Simulation summary

- BaLa3 [P4/mmm]: DFT-r2SCAN V/N 43.9 Å^3/atom
- brownmillerite Ca2FeGaO5: DFT-HSE06 electronic dielectric constant 3.92, refractive index 1.98, Δn 0.083, optical reflectivity at photon energies below E_g 0.108, electronic polarizability 13.0 Å³ per formula unit